r²SCAN+rVV10 with HSE06 band edges predicts that CdP<sub>2</sub>(100) [Pna2<sub>1</sub>]/Cu<sub>2</sub>ZnSnS<sub>4</sub>(100) [I-4] has a ΔE<sub>v</sub> (CdP<sub>2</sub> relative to Cu<sub>2</sub>ZnSnS<sub>4</sub>) of -0.0813 eV and a ΔE<sub>c</sub> (CdP<sub>2</sub> relative to Cu<sub>2</sub>ZnSnS<sub>4</sub>) of 0.706 eV. r²SCAN+rVV10 with HSE06 band edges predicts that HgCdTe<sub>2</sub>(100) [P-4m2] [zincblende (110)]/CdSe(10-10) [P6<sub>3</sub>mc] has a ΔE<sub>v</sub> (HgCdTe<sub>2</sub> relative to CdSe) of 0.73 eV and a ΔE<sub>c</sub> (HgCdTe<sub>2</sub> relative to CdSe) of -0.30 eV. r²SCAN+rVV10 with HSE06 band edges gives MgGeP<sub>2</sub>(001) [I-42d]/Li<sub>3</sub>NbO<sub>4</sub>(100) [I-43m] a ΔE<sub>v</sub> (MgGeP<sub>2</sub> relative to Li<sub>3</sub>NbO<sub>4</sub>) of 3.34 eV and a ΔE<sub>c</sub> (MgGeP<sub>2</sub> relative to Li<sub>3</sub>NbO<sub>4</sub>) of -0.06 eV. r²SCAN+rVV10 with HSE06 band edges predicts that CuInTe<sub>2</sub>(001) [I-42d]/CdSnAs<sub>2</sub>(100) [I-42d], coincidence cell 2 (remark: not checked against measurements) has a ΔE<sub>v</sub> (CuInTe<sub>2</sub> relative to CdSnAs<sub>2</sub>) of 0.34 eV and a ΔE<sub>c</sub> (CuInTe<sub>2</sub> relative to CdSnAs<sub>2</sub>) of 0.98 eV. r²SCAN+rVV10 with HSE06 band edges predicts that MgSiAs<sub>2</sub>(110) [I-42d]/CdSiAs<sub>2</sub>(110) [I-42d], coincidence cell 2 (remark: this method missed its lab check) has a ΔE<sub>v</sub> (MgSiAs<sub>2</sub> relative to CdSiAs<sub>2</sub>) of -0.35 eV and a ΔE<sub>c</sub> (MgSiAs<sub>2</sub> relative to CdSiAs<sub>2</sub>) of -0.05 eV. r²SCAN+rVV10 with HSE06 band edges predicts that ZnS(110) [F-43m]/TmOI(001) [P4/nmm], coincidence cell 2 (remark: 4f levels left out) has a ΔE<sub>v</sub> (ZnS relative to TmOI) of -0.239 eV and a ΔE<sub>c</sub> (ZnS relative to TmOI) of -0.848 eV. r²SCAN+rVV10 with HSE06 band edges gives InSe(0001) [R3m]/CaGa<sub>2</sub>As<sub>2</sub>(20-25) [R-3m] a ΔE<sub>v</sub> (InSe relative to CaGa<sub>2</sub>As<sub>2</sub>) of -1.60 eV and a ΔE<sub>c</sub> (InSe relative to CaGa<sub>2</sub>As<sub>2</sub>) of -0.880 eV. r²SCAN+rVV10 with HSE06 band edges predicts that BaGeO<sub>3</sub>(001) [P2<sub>1</sub>2<sub>1</sub>2<sub>1</sub>]/MgGeAs<sub>2</sub>(001) [I-42d] has a ΔE<sub>v</sub> (BaGeO<sub>3</sub> relative to MgGeAs<sub>2</sub>) of -3.54 eV and a ΔE<sub>c</sub> (BaGeO<sub>3</sub> relative to MgGeAs<sub>2</sub>) of 0.45 eV.